{"formula": "orthorhombic NbPd2", "sg": "Immm", "case": "at p = 6 GPa", "xc": "HSE06", "minimum optical phonon frequency ω_min at the Γ point (imaginary modes negative) [1/cm]": 141.9}